Calculated properties

According to r2SCAN+rVV10, SrSn4Se8 [R-3m, no. 166] has a calculated band gap of 0.0 eV.
According to r2SCAN+SOC, Nb3Si5As [C2, no. 5] has a calculated band gap of 0.0 eV.
At the r2SCAN+rVV10 level, Ag3BiTe3 [R-3] shows a calculated band gap of 1.0 eV.
At the DFT-HSE06 level, SbAl4PAs4 [Imm2, no. 44] (at 6 GPa) shows a calculated band gap of 0.0 eV.